Calculated properties

When Ni2PtSi (space group I4/mcm, No. 140) is calculated with PBEsol+DMFT, the electronic specific heat coefficient is 3.300 mJ/(mol K²).
We ran r²SCAN on HfPd9Ta2 (space group I4/mmm, No. 139) and found that its energy above hull (E_hull) is 19 meV/atom, its cohesive energy per atom is 5.53 eV atom⁻¹, its total density of states (TDOS) at E_F is 0.31 per eV per atom, its γ_bare is 8.9 mJ/(mol K²), its density is 13.45 g/cm³ and its heat of formation with spin-orbit effects included is -0.597 eV atom⁻¹.
We ran PBEsol+DMFT on Pd8SeTe (space group C2, No. 5) ((001)-plane biaxial strain: +2%) and found that its electronic specific heat coefficient is 16.82 mJ/(mol K²).
When CuHf3Ru2 (space group P4/mmm, No. 123) is calculated with r²SCAN, the energy above hull (E_hull) is 34 meV/atom, the cohesive energy per atom is 6.53 eV atom⁻¹, the total density of states (TDOS) at E_F is 0.48 per eV per atom, the γ_bare is 6.72 mJ/(mol K²), the density is 13.17 g/cm³ and the heat of formation with spin-orbit effects included is -0.609 eV atom⁻¹.